GGA-PBEsol run on Sc2TiN3 [P-3m1] (remark: doubtful: two programs disagree under PBEsol) finished: Drude plasma frequency for light polarized along c = 3.245 eV